Computed values

| formula | symmetry | system | theory | remark | result | experimental value |
|---|---|---|---|---|---|---|
| P42/nmc Zn3P2(001) on P-4m2 Ga2AsP(001) [zincblende (100)] | - | - | r²SCAN+rVV10 | - | work of separation 0.92 J m⁻²; closest atomic contact across the interface 2.36 Å; interface dipole potential 0.01 eV | - |
| double perovskite Sr$_2$CaWO$_6$ | P2$_1$/c | W-site Ni | r²SCAN with HSE06 band edges | further charges may be stable | zero-phonon line for electron capture in charge state -1 2.93 eV; lattice reorganization energy λ (e⁻ capture, initial q = -1) 0.83 eV; mean phonon energy of the q → q − 1 electron-capture transition with q = -1 59 meV; lower-bound estimate of the Huang–Rhys parameter S for electron trapping in charge state -1 14.0; classical activation energy for non-radiative electron capture by a centre of charge -1 1.33 eV; peak emission energy E$_{em}$ for electron capture at charge -1 (if radiative) 2.10 eV | - |
| Sr3P2 | I-42d | - | r²SCAN's bands fitted to HSE06's (with spin-orbit coupling) | - | band gap used in the calculation (HSE06 with spin-orbit coupling) 0.60 eV | - |
| LiV3Cu3 | Cmmm | - | r2SCAN meta-GGA | - | magnetic moment 0.0 μ_B/atom | - |
| CsUVO$_6$ | P2$_1$/c | (1 0 0) slab, terminated by Cs over O, from the bulk band edges | r2SCAN meta-GGA | - | surface ionisation energy 5.5 eV | - |
| Ba3WO5Cl2 | Cmcm | - | r2SCAN meta-GGA | - | Froehlich coupling parameter of the electron polaron 9.66; Fröhlich coupling constant α for holes 9.87; effective LO phonon energy ħω_LO 29 meV | - |
| Mg$_8$Au$_3$Bi$_2$ | Cmmm | - | r2SCAN meta-GGA | - | average Bader volume of Mg 7.5 Å3; average Bader volume of Au 41.8 Å3; average Bader volume of Bi 56.6 Å3 | - |
| corundum-type In2O3 | R-3c | Ir substituting for In, 1 in 12 | r²SCAN+rVV10 | doubtful | computed width of the largest electronic gap close to E$_F$ 1.468 eV | undoped In2O3 (corundum type, R-3c): band gap = 3.0 eV (approximate) |
| Mg$_6$CrN$_5$ | P6$_3$/mcm | - | r²SCAN and HSE06 | has imaginary modes | optical dielectric constant 5.30; refr. index 2.30; birefringence 0.000; reflectivity below the band gap 0.155; optical polarizability 20.8 Å³ per formula unit; highest polar LO phonon frequency 885 1/cm | - |
| SrCa2Cu9 | R-3m | - | GGA-PBEsol | - | density 6.461 g/cm³; average nearest-neighbor distance 2.618 Å; lattice constant a 5.166 Å; c 24.68 Å; average distance from the Cu site to the atoms in its nearest-neighbour shell 2.549 Å | - |
| WCo$_2$RuP$_4$ | P$\bar{6}$m2 | - | r2SCAN meta-GGA | - | mean atomic volume 13 Å3/atom | - |
| Y$_2$Mg$_3$Ga$_4$ | Cmce | - | r2SCAN meta-GGA | - | mean atomic volume 21 Å3/atom | - |
| PtSiS | Pmn2$_1$ | temperature: 300 | Boltzmann equation in PET-MAD, on a structure that the potential relaxed and DFT didn't | - | κ$_C$/(κ$_P$ + κ$_C$) at 300 K (phonon BTE, ML potential) 0.09 %; Γ$_{4ph}$/Γ$_{total}$ of heat-carrying modes (300 K, BTE, ML potential) 3.4 %; Λ at κ$_{cum}$/κ$_L$ = 0.5 (MLP-based phonon BTE, 300 K) 178.8 nm; phonon thermal conductivity along a at 300 K from the BTE with MLIP force constants 36.37 W m-1 K-1; bb component of the lattice thermal conductivity tensor at 300 K (BTE with MLIP force constants) 20.38 W m-1 K-1; MLIP-based BTE lattice thermal conductivity along c at 300 K 34.48 W m-1 K-1 | - |
| MnCoGa | I4mm | (1 1 0) slab, 8.3 Å slab | r2SCAN meta-GGA | - | magnetic moment 1.7 μ_B/atom | - |
| P63mc BeO(10-10) on P-4m2 Si3Ge(210) [diamond structure (310)] | - | - | r²SCAN+rVV10 | - | work of separation 0.836 J m⁻²; closest atomic contact across the interface 1.81 Å; interface dipole potential -0.531 eV | - |
| Tl$_2$U$_3$WO$_{12}$ | P$\bar{1}$ | - | r²SCAN+U shifted to the HSE06 gap | - | optical absorption edge at 1 μm⁻¹ (direct transitions only) 4.11 eV; computed energy difference ΔE (absorption onset minus band gap) 1.25 eV; optical absorption edge at 10 μm⁻¹ (direct transitions only) 4.49 eV; direct contribution to the absorption coefficient at 589 nm 0.00 per μm; η$_{max}$ of an ideal 0.5 μm thick solar cell (direct transitions only) 0.9 % | - |